{"formula": "A15 V₃Al", "case": "Al 2p level, reference: aluminium, in space group 225", "xc": "r2SCAN", "binding energy relative to the Fermi level [eV]": 70.96, "core-level shift [eV]": -1.74, "initial-state term of the binding energy shift ΔEB [eV]": -2.01, "screening contribution to the core-level shift [eV]": 0.27}
{"formula": "Y4SnPTe2", "sg": "Imma", "case": "C2/m order with 62% unlike pairs", "xc": "MACE-MPA-0 (machine-learned potential)", "bulk elastic modulus [GPa]": 60}
{"formula": "Zr₅GaBi", "sg": "P6₃/mmc, hexagonal", "xc": "r2SCAN", "formation energy [eV/atom]": -0.20}
{"formula": "LaNd₃Al₄O₁₂", "sg": "R32, rhombohedral", "xc": "r2SCAN", "electron eff. mass (ab plane) [m_e]": 0.87, "me* along c [m_e]": 0.86}
{"formula": "Cs₂Bi₂SnS₆", "sg": "C2/m, monoclinic", "xc": "r²SCAN + SOC", "valence-band spin splitting [meV]": 0.00, "linear spin-splitting coefficient for holes [eV Å]": 0.00, "conduction-electron spin splitting [meV]": 0.00, "k-linear conduction-band spin-splitting coefficient [eV Å]": 0.00}
{"formula": "C₆H₄CuN₂O₁₀", "sg": "C2/c, monoclinic", "xc": "r²SCAN+U+rVV10", "Cu magnetic moment [Bohr magnetons]": 0.76}
{"formula": "La₃FeIn", "sg": "Pm-3m, cubic", "xc": "r²SCAN-L", "remark": "doubtful: it includes the strain energy of another functional's geometry", "formation energy [eV/atom]": -0.19}
{"formula": "KPuSnCl6", "sg": "P42nm", "xc": "r²SCAN+U", "E_hull [meV/atom]": 53, "density ρ [g/cc]": 3.42}
{"formula": "Cs3B3O4(OH)4·2H2O", "sg": "Cmc21", "xc": "r2SCAN", "calculated band-gap energy [eV]": 5.02}
{"formula": "HfTiCSb", "sg": "P-3m1, trigonal", "xc": "r2SCAN", "free-carrier plasma energy without interband screening [eV]": 4.59, "unscreened plasma energy (minimum over polarisation directions) [eV]": 3.42, "energy of the lowest-lying plasmon [eV]": 19.26, "plasmonic quality factor −ε1/ε2 at 633 nm": 0.13, "total solar absorptance of an opaque surface [%]": 42, "T_vis of a 10 nm film [%]": 29}
{"formula": "TaPt₃Se₆Te₂", "sg": "P3m1, trigonal", "case": "vanadium dopant on a platinum site (site 1 of 3), 1 of 9 replaced", "xc": "rVV10", "mean density of states in a window of roughly ±0.4 eV centred on EF [states/eV per atom]": 0.499, "spin polarisation near the Fermi level [%]": 17.45, "largest local spin magnetic moment μ_spin [Bohr magnetons]": 1.621}
{"formula": "PdAs4", "sg": "P21/c", "xc": "r2SCAN", "maximum ρλ over the transport axes [×10⁻¹⁶ Ω m²]": 24.9}